Computed values

compound & symmetry & theory & phonon contribution to the Helmholtz free energy (T = 50 K) [meV per atom] & phonon contribution to the Helmholtz free energy (T = 100 K) [meV per atom] & phonon contribution to the Helmholtz free energy (T = 200 K) [meV per atom] & phonon contribution to the Helmholtz free energy (T = 298 K) [meV per atom] & phonon contribution to the Helmholtz free energy (T = 600 K) [meV per atom] & phonon contribution to the Helmholtz free energy (T = 1000 K) [meV per atom] \\
\hline
ordered ZnSe₀.₅S₀.₅ & P3m1, No. 156 & r2SCAN meta-GGA & 33 & 29 & 11 & -18 & -149 & -383 \\
pyrophanite (MnO₃Ti) & - & r2SCAN+U & 67 & 66 & 58 & 43 & -39 & -203 \\
Ba₂FeO₆Sb & Fm3̄m, No. 225 & r2SCAN+U & 56 & 54 & 43 & 24 & -73 & -258 \\
BO₆Sc₃ & Cmc2₁, No. 36 & r2SCAN meta-GGA & 84 & 83 & 78 & 67 & 0.0 & -141 \\
Ag₂F₈SrTi & P2/m, No. 10 & r2SCAN meta-GGA & 42 & 38 & 20 & -7 & -132 & -355 \\
Ba₂Cr₇Ga₂O₂₂Sn₂Zn₂ & P3̄m1, No. 164 & r2SCAN+U & 70 & 69 & 61 & 46 & -34 & -195 \\
As₃Sr & C2/m, No. 12 & r2SCAN+rVV10 & 26 & 21 & -2 & -36 & -184 & -439 \\
SrMg2(AsO4)2 & P-1 & r2SCAN meta-GGA & 74 & 72 & 64 & 48 & -35 & -200 \\
HgC₄N₃H₅Cl₂ & P2₁/m, No. 11 & r2SCAN+rVV10 & 177 & 175 & 165 & 150 & 82 & -50 \\
N₄P₂Zn & R3̄, No. 148 & r2SCAN meta-GGA & 107 & 107 & 102 & 93 & 36 & -89 \\
B₂Fe₃U & P6/mmm, No. 191 & r2SCAN meta-GGA & 56 & 54 & 42 & 21 & -79 & -268 \\
K2S3 & Cmc21 & r2SCAN+rVV10 & 31 & 27 & 6 & -26 & -165 & -409 \\
Sc3AlO6 & Cmc21 & r2SCAN meta-GGA & 75 & 75 & 69 & 56 & -16 & -167 \\
CdNaSb & Pnma, No. 62 & r2SCAN+rVV10 & 18 & 11 & -19 & -60 & -230 & -516 \\
AlMnNiTi & F4̄3m, No. 216 & r2SCAN meta-GGA & 48 & 47 & 38 & 19 & -78 & -264 \\
MoN₃Y & C2/c, No. 15 & r2SCAN meta-GGA & 73 & 71 & 62 & 46 & -40 & -207 \\
Tutton salt Tl₂Mg(SeO₄)₂·6H₂O & - & r2SCAN meta-GGA & 162 & 160 & 149 & 133 & 55 & -91 \\
Mn₂PtS₆ & C2/m, No. 12 & r2SCAN+rVV10 & 46 & 44 & 32 & 11 & -94 & -292 \\
Ga₄MgMnSe₈ & P4̄, No. 81 & r2SCAN+rVV10 & 30 & 25 & 5 & -27 & -167 & -411 \\
PV₂ & Pnma, No. 62 & r2SCAN meta-GGA & 52 & 50 & 41 & 23 & -73 & -256 \\
LiMnSb & P4/nmm & r2SCAN meta-GGA & 32 & 28 & 9 & -20 & -154 & -390 \\
B₆Ba₂O₁₂Pb & R3̄c, No. 167 & r2SCAN meta-GGA & 103 & 101 & 90 & 73 & -7 & -164 \\
IrMgO₆Ta & P4₂nm, No. 102 & r2SCAN meta-GGA & 71 & 70 & 62 & 48 & -32 & -193 \\
Cu₂F₆In & Pnnm, No. 58 & r2SCAN meta-GGA & 42 & 39 & 23 & -2 & -121 & -336 \\